Simulation summary

Crystal & Symmetry & Theory & Remark & Result \\
\hline
inverse perovskite Sc$_{3}$InN & - & MS2 & - & unit cell volume (5 atoms) 88.95 Å³; volume per atom 17.79 Å³ \\
SrCuScSe$_{3}$ & Cmcm & r²SCAN & - & conventional cell volume (24 atoms) 545.0 Å³ \\
HfZr$_{5}$N$_{6}$ & C2/m & CHGNet 0.3.0 (machine-learned potential) & - & unit cell volume (24 atoms) 292.1 Å³; volume per atom 12.17 Å³ \\
Au2ZnSb & C2/m & r²SCAN & - & volume of the conventional unit cell 157.9 Å³; number of formula units Z 2 \\
C$_{6}$H$_{8}$N$_{3}$S$_{5}$Re & P$\bar{1}$ & r2SCAN+D3(BJ) & - & unit cell volume (46 atoms) 637.1 Å³ \\
VReP$_{2}$ & P$\bar{3}$m1 & r2SCAN+SOC & - & cell volume 54.08 Å³; number of formula units Z 1; volume per atom 13.52 Å³ \\
Co$_{4}$Ga$_{3}$Ge & P4/mmm & r²SCAN & doubtful & conventional cell volume 93.64 Å³; number of atoms in the cell 8 \\
ordered In$_{0.6}$Ga$_{0.4}$Sb & Cm & r²SCAN & - & unit-cell volume (20 atoms) 650.8 Å³ \\
K$_{4}$NaLi$_{3}$S$_{2}$Se$_{2}$ & Fmm2 & vdW-DF-cx & - & unit cell volume 1162 Å³; number of formula units Z 4; volume per atom 24.20 Å³ \\
ordered Cd$_{0.2}$Zn$_{0.8}$Te & I$\bar{4}$m2 & Stillinger-Weber (force field) & - & unit cell volume (20 atoms) 588.8 Å³; volume per atom 29.44 Å³ \\
TlCuBr$_{5}$ & C2/c & r2SCAN+rVV10 & - & volume of the conventional unit cell (28 atoms) 896.0 Å³; volume per atom 32.00 Å³ \\
TiSi$_{2}$O$_{6}$ & Pbcn & r²SCAN & - & unit cell volume (36 atoms) 412.9 Å³; volume per atom 11.47 Å³ \\
beta-gallium oxide & - & r2SCAN0 & - & unit-cell volume (20 atoms) 205.6 Å³ \\
fcc cobalt & - & PET-OMat-S (machine-learned potential) & - & conventional cell volume 43.47 Å³; number of atoms in the cell 4 \\
MoNi$_{2}$ & Cmcm & r2SCAN+rVV10 & - & conventional cell volume 143.1 Å³; number of atoms in the cell 12 \\
YZnIn$_{5}$ & P4/mmm & LDA & - & conventional cell volume (7 atoms) 159.4 Å³ \\